First-principles data

We ran HSE06 + SOC on free carriers (electrons) in Mo2CaSrO8 [I-4m2] and found that its highest power factor over relaxation time (300 K) is 4.4 ×10¹⁰ W/(m K² s), its highest power factor over relaxation time (600 K) is 11 ×10¹⁰ W/(m K² s) and its highest power factor over relaxation time (900 K) is 18 ×10¹⁰ W/(m K² s).
When SrGeSe2 [C2/c] is calculated with r2SCAN+rVV10, the formation energy is -1.25 eV per atom.
When Mg2Sc3Y [P4/mmm] is calculated with r²SCAN, the bulk modulus is 49 GPa.
We ran r2SCAN+rVV10 with HSE06 band edges on the point defect Al_Si in SiSe2 [I-42d] (in the growth that favours it most) (remark: further charges may be stable) and found that its formation energy with Fermi level at valence band top (charge 0) is 0.92 eV and its formation energy with Fermi level at valence band top (charge -1) is 1.49 eV.
We ran r2SCAN+U shifted to the HSE06 gap on CeTlRb2Cl6 [P21/c] and found that its refractive index at long wavelengths is 1.60, its electronic permittivity is 2.57, its refractive index at 589 nm is 1.62, its birefringence at long wavelengths is 0.008, its birefringence at 589 nm is 0.009 and its Abbe number is 52.
We ran r²SCAN on PtCaSr2Ba [P4/mmm] and found that its site moments (Ba) is 0.08 μB.
We ran r²SCAN on BiCa4AsO [I4mm] and found that its gap slope with pressure is -26.4 meV/GPa, its computed gap slope with log volume is 1.34 eV, its computed least direct gap slope with log volume is 0.94 eV and its hydrostatic bulk modulus is 50.9 GPa.
When VCsBr3 [P63/mmc] (at 300 K) is calculated with r2SCAN+U+rVV10, the median speed (heat carriers along the worst direction) is 1.1 km/s and the median lifetime (heat carriers along the worst direction) is 6.7 ps.
We ran r²SCAN on LaSiO3F [P-62c] (remark: signs depend on the cell's orientation) and found that its piezoelectric strain coefficient (d11) is -8.0 pC/N.
When CeRbPo2 [P63/mmc] is calculated with r2SCAN+rVV10 (remark: Two compounds that might be among its lowest competing phases, Ce5Po3 (structure by analogy, space group Pnma, with 32 atoms in its primitive cell) and Ce10Po19 (structure by analogy, space group P4_2/n, with 58 atoms in its primitive cell), went uncalculated, so the energy above the hull may be too low), the energy above hull is 0.0 meV/atom.
We ran r2SCAN+D3(BJ) on Sn2HfS5Se [P3m1] (on the lattice of HfTi2S5Se) and found that its computed band gap is 0.33 eV.
When Au5AgY6 [Cmmm] is calculated with r²SCAN, the unscreened plasma energy of free electrons is 4.81 eV, the least unscreened plasma energy over polarisations is 4.73 eV, the lowest plasmon is 11.94 eV, the plasmonic quality −ε1/ε2 at 633 nm is 0.67, the sunlight absorbed by an opaque piece is 38 % and the daylight through a 10 nm film is 55 %.